1. Cs2Ag2ZrTe4 in C222, neutral Te vacancy, Te-rich: r2SCAN+rVV10 formation enthalpy 3.2 eV
2. Ta3SeI4Br3 in P3m1: r2SCAN+rVV10 shifted to the HSE06 gap refractive index n (λ → ∞) 2.73, electronic dielectric constant 7.47, refractive index n (λ = 589 nm) 2.82, optical birefringence (λ → ∞) 0.390, Δn at 589 nm 0.165, optical absorption edge at 1 μm⁻¹ (direct transitions only) 1.50 eV
3. Cs2LiGdI6 in No. 225: r2SCAN+rVV10 n-type DOS effective mass 27 m0, effective density of states in the conduction band at 300 K 3.5e+21 per cm³, E(next same-spin CB) − E(lowest CB) 0.04 eV, E_CBM(opposite spin) − E_CBM 0.68 eV, m_h 1.2 m0, m_h* (DOS) 4.4 m0
4. cubic pyrochlore yttrium pyrogermanate, temperature: 300, grain: 20, mass of: Ge, mass: 260.0: Boltzmann equation in the hybrid HSE06, with Ge's mass set to 260 average lattice thermal conductivity at 300 K for a grain size of 20 nm (BTE, HSE06, atomic mass of one element changed) 2.86 W/(m·K)
5. Na2PuZr2Te6 in C2/m: r2SCAN+rVV10 magnitude of the Zr quadrupole coupling constant 10.7 MHz, highest nuclear quadrupole resonance frequency of zirconium 3.18 MHz
6. Sc2CrF8 in C2/m: r2SCAN+U n-type DOS effective mass 2.2 m0, effective density of states in the conduction band at 300 K 8.1e+19 per cm³, E(next same-spin CB) − E(lowest CB) 0.49 eV, E_CBM(opposite spin) − E_CBM 0.49 eV, m_h 4.2 m0, m_h* (DOS) 5.5 m0
7. CsAc(CO3)2 in No. 15: r2SCAN electric field gradient V_zz at C 2.93 ×10²¹ V/m², electric field gradient asymmetry η at the carbon nucleus 0.19
8. Rb3TeF in No. 221: DD-r2SCANH+SOC theoretical electronic band gap 3.9 eV
9. rutile tin dioxide in No. 136, Li_{Sn} center: HSE06 (remark: further charges may be stable) emission linewidth at 300 K for hole capture by the -2 charge state 0.54 eV
10. Ca3Au7Si4 in C2/m: r2SCAN wavelength of the reflectance dip 700 nm, minimum reflectance of the dip 50 %
11. HfMo on a-HfO2: r2SCAN (remark: a learned potential made the glass; this method failed a lab check: effective work function on HfO₂) effective work function (EWF) 3.504 eV
12. Zr6MoPd in I4/mmm: r2SCAN ρ × λ (worst axis) 16.7 ×10⁻¹⁶ Ω m²
13. Hf4CoGa in P4/nbm: r2SCAN crystal density 12.41 g cm⁻³, energy above the convex hull of competing phases 104 meV atom⁻¹, atomization energy per atom 5.77 eV per atom, DOS(E_F) 0.95 per eV per atom
14. Ba3Sr3Sb4As2 in No. 189: r2SCAN+rVV10 theoretical electronic band gap 0.3 eV
15. Np3Se4 in No. 220: r2SCAN size of the spin moment per neptunium atom with spin-orbit interaction included 3.76 μ_B, total spin magnetic moment with spin-orbit coupling 12.61 μB per formula unit
16. 6H-rubidium magnesium fluoride, S_{F} center, 12k site at (0.17, 0.33, 0.58), growth conditions most favorable to the defect: r2SCAN with HSE06 band edges (remark: further charges may be stable) formation energy ΔE_f with the Fermi level at the center of the bandgap 2.98 eV
17. Cr5B6 in No. 65: r2SCAN net magnetization 0.0 μ_B/atom
18. TeO3 in C2/m: HSE06 electronic dielectric constant 3.33, refractive index 1.83, linear birefringence 0.312, sub-gap reflectivity R 0.085, electronic polarizability 5.65 Å³ per formula unit
19. RbU2O6 in No. 74: r2SCAN+U electron band mass 30.00 m0
20. wurtzite indium arsenide in No. 186, Pb_{In} center, substituted fraction x = 1/24: PBEsol (remark: doubtful) total magnetic moment per cell 0.242 μ_B, largest atomic spin magnetic moment 0.024 μ_B
21. melilite-type Ba2ZnGe2OS6, n-type conduction: r2SCAN+SOC Seebeck coefficient at 600 K and a carrier concentration of 1e+18 cm⁻³ -434 μV/K, Seebeck coefficient at 600 K and a carrier concentration of 1e+19 cm⁻³ -242 μV/K, Seebeck coefficient at 600 K and a carrier concentration of 1e+20 cm⁻³ -98 μV/K
22. RbAuThTe3 in No. 63: r2SCAN+rVV10 formation energy per atom -1.2 eV per atom
23. RbBiZnO3 in No. 11: r2SCAN energy above the convex hull 76 meV atom⁻¹, atomization energy per atom 3.62 eV per atom, crystal density 6.07 g cm⁻³, spin-orbit-corrected formation energy per atom -1.378 eV per atom
24. Cu3Ag in No. 59: r2SCAN volume per atom 13 A^3/atom